- aluminum tungsten oxide (Al2WO6) (space group P-31m, no. 162), free carriers (electrons): HSE06 + spin-orbit coupling (S²σ/τ)_max at T = 300 K 21 ×10¹⁰ W/(m K² s), (S²σ/τ)_max at T = 600 K 41 ×10¹⁰ W/(m K² s), (S²σ/τ)_max at T = 900 K 48 ×10¹⁰ W/(m K² s)
- Sr2CaWO6 (space group P21/c), electrons: HSE06 + spin-orbit coupling (S²σ/τ)_max at T = 300 K 13 ×10¹⁰ W/(m K² s), (S²σ/τ)_max at T = 600 K 33 ×10¹⁰ W/(m K² s), (S²σ/τ)_max at T = 900 K 42 ×10¹⁰ W/(m K² s)